r2SCAN+rVV10 shifted to the HSE06 gap gives triclinic C14H14N4 (space group P-1) a refractive index at 589 nm in a direction 10° from the b axis of 1.54, an index of refraction at 589 nm along a principal axis tilted 38° from a of 1.89 and a 589 nm refractive index for polarization 53° off the c-axis of 2.12.

r2SCAN+rVV10 shifted to the HSE06 gap predicts that triclinic Pb2HgCrO6 (space group P-1) has a refractive index at 589 nm in a direction 35° from the b axis of 2.36, a 589 nm refractive index for polarization 15° off the c-axis of 2.38 and an index of refraction at 589 nm along a principal axis tilted 21° from a of 2.58.